Crystal, Symmetry, Method, Result
tetragonal intermetallic NiAgIn₄, #97, SevenNet-0 (machine-learned potential), unit cell volume (Z = 2) 254.6 Å³; volume per atom 21.22 Å³
RuNi3Al4, P4/mmm, r2SCAN meta-GGA, unit cell volume 97.08 Å³; number of atoms in the cell 8